Computed values

BaN3Ni [C2/m], electron carriers / r2SCAN + SOC (remark: The undoped crystal's own electrons and holes change the coefficient by 10 μV/K or more up to 10¹⁹ per cm³ at 600 K and up to 10²⁰ at 900 K, and the second set's often at heavier doping and lower temperature too. Those values hang on the gap, and on giving electrons and holes the same relaxation time. r2SCAN usually makes a gap too narrow. HSE06 gives these bands a gap of 1.66 eV; The electrons are so heavy that they may hop rather than move in bands, which the calculation assumes) / Seebeck coefficient S at T = 600 K and doping concentration 1e+18 cm⁻³: -143 μV K⁻¹ / Seebeck coefficient S at T = 600 K and doping concentration 1e+19 cm⁻³: -387 μV K⁻¹ / Seebeck coefficient S at T = 600 K and doping concentration 1e+20 cm⁻³: -362 μV K⁻¹ / Seebeck coefficient S at T = 600 K and doping concentration 1e+21 cm⁻³: -162 μV K⁻¹